Computed values

At the DFT-r2SCAN level, largely disordered Mo3Ba on amorphous ZrO2 with 2 O/nm² between them (remark: a learned potential made the glass; this method failed its lab check) shows an effective work function of the metal on the dielectric of 3.467 eV.
At the DFT-r2SCAN level, largely disordered Cd3Al on amorphous Al2O3 with 4.5 O/nm² between them (remark: a learned potential made the glass; this method failed its lab check) shows an effective work function of the metal on the dielectric of 4.396 eV.
At the DFT-r2SCAN level, Pb3Zr on amorphous ZrO2 (remark: a learned potential made the glass; this method failed a lab check: effective work function on HfO₂) shows an effective work function of the metal on the dielectric of 3.879 eV.
According to DFT-r2SCAN, Zr3Ag on amorphous SiO2 (remark: a learned potential made the glass) has an effective work function of the metal on the dielectric of 3.778 eV and a work function of the separated electrode of 3.630 eV.
At the DFT-r2SCAN level, Pt3Ti on amorphous SiO2 (remark: a learned potential made the glass) shows an effective work function of the metal on the dielectric of 4.64 eV, a work function of the separated electrode of 4.95 eV and an unrelaxed W_sep of 0.419 J/m2.
At the DFT-r2SCAN level, PtZr on amorphous Al2O3 (remark: a learned potential made the glass; this method failed a lab check: effective work function on HfO₂) shows an effective work function of the metal on the dielectric of 3.92 eV.
According to DFT-r2SCAN, Sn3Hf on amorphous ZrO2 (remark: a learned potential made the glass; this method failed a lab check: effective work function on HfO₂) has an effective work function of the metal on the dielectric of 3.946 eV.